Computed values

Within HSE06, intrinsic part, bands filled at 300 K, CaPt₂Sc (P4/mmm) is found to have a HSE06 SHC of 250 ħ/e S/cm and a collinear spin Hall conductivity from HSE06 with spins parallel to the spin current of 135 ħ/e S/cm.